DFT results

In3PAs2 in I-4m2, No. 119 by r2SCAN+rVV10 → unit cell volume (Z = 2) 327.1 Å³
Be2MgS3 in Cmc21, No. 36 by HSEsol → unit cell volume (Z = 4) 394.3 Å³
BiSb3Te6 in R3m by r2SCAN+rVV10 → unit cell volume (hexagonal axes, Z = 3) 1009 Å³, volume per atom 33.63 Å³
Sn3Cu in P4/mmm, No. 123 by SevenNet-l3i5 (machine-learned potential) (remark: doubtful: it relaxed to a cell whose proportions differ from the given one's by over 8%) → unit cell volume (Z = 1) 94.89 Å³, volume per atom 23.72 Å³
carbon diselenide in Pbcn, No. 60 by PBEsol+D3 → unit cell volume (12 atoms) 315.9 Å³
SrNiCu2 in R-3m by mBEEF → unit cell volume (hexagonal axes, Z = 3) 230.4 Å³
Mn3Zr3Ge2Si in P-62m, No. 189 by PBE → unit cell volume (9 atoms) 147.6 Å³, volume per atom 16.40 Å³
Sb2Se2Te in R3m, No. 160 by r2SCAN+D3(BJ) → unit cell volume (hexagonal axes, 15 atoms) 432.6 Å³, volume per atom 28.84 Å³
Sn2Ti6O in Fm-3m, No. 225 by SG4 → unit cell volume (Z = 4) 564.0 Å³
TiZrN2 in P4/mmm, No. 123 by PBE → unit cell volume 43.86 Å³, number of formula units Z 1, volume per atom 10.97 Å³
NbTi3SiC2 in Cmcm, No. 63 by vdW-DF3-opt2 → unit cell volume (Z = 4) 358.5 Å³
lutetium orthovanadate in Cmcm, No. 63 by HSE06 → unit cell volume 347.8 Å³, number of atoms in the cell 24, volume per atom 14.49 Å³
InSb3N2As2 in P3m1, No. 156 by HSE06 → unit cell volume 227.1 Å³, number of formula units Z 1
nickel ferrite in Ima2, No. 46 by r2SCAN+U → unit cell volume 301.6 Å³, number of atoms in the cell 28
perovskite potassium zinc fluoride by LDA → unit cell volume (Z = 1) 62.83 Å³
CoPt2Ni2 in I4mm by SevenNet-l3i5 (machine-learned potential) → unit cell volume (Z = 2) 128.6 Å³, volume per atom 12.86 Å³
Pb4SSeTe2 in Pm, No. 6 by rev-vdW-DF2 → unit cell volume 251.7 Å³, number of atoms in the cell 8
hexagonal delafossite copper scandium oxide by r2SCAN+U → unit cell volume 102.0 Å³, number of atoms in the cell 8
BiSrF7 in C2/c, No. 15 by r2SCAN → unit cell volume (Z = 4) 561.6 Å³
CoSr2BON in P4/nmm, No. 129 by r2SCAN+rVV10 → unit cell volume 173.4 Å³, number of atoms in the cell 12
V2TaZrGe2 in P4mm, No. 99 by MACE-MPA-0 (machine-learned potential) → unit cell volume (6 atoms) 96.56 Å³
AuV in P4/mmm, No. 123 by PBEsol → unit cell volume 29.71 Å³, number of formula units Z 1, volume per atom 14.86 Å³
NbVO5 in C2/m by r2SCAN → unit cell volume 328.2 Å³, number of atoms in the cell 28, volume per atom 11.72 Å³
NiPdW in Cmcm, No. 63 by r2SCAN-L → unit cell volume 164.7 Å³, number of formula units Z 4
Mn3Ta2Zr2 in P3m1, No. 156 by r2SCAN → unit cell volume (Z = 1) 121.3 Å³, volume per atom 17.33 Å³
CoNa5F8 in Cmmm, No. 65 by r2SCAN+U → unit cell volume 389.5 Å³, number of formula units Z 2, volume per atom 13.91 Å³
BeTlSbCl6 in P3 by rev-vdW-DF2 → unit cell volume (Z = 1) 253.3 Å³, volume per atom 28.14 Å³
Cu4C4N4SeS3 in Cm, No. 8 by r2SCAN → unit cell volume 562.2 Å³, number of formula units Z 2
lanthanum lutetium oxide in R-3c, No. 167 by r2SCAN → unit cell volume (hexagonal axes, 30 atoms) 442.2 Å³, volume per atom 14.74 Å³
Sr2BaO3 in C2/c, No. 15 by HSE06 → unit cell volume (Z = 4) 442.9 Å³, volume per atom 18.45 Å³
WNbCN in P4/mmm by PET-MAD-S 1.6 (machine-learned potential) → unit cell volume 42.77 Å³, number of atoms in the cell 4
NiTa2H in I4/mcm, No. 140 by r2SCAN → unit cell volume (Z = 4) 194.9 Å³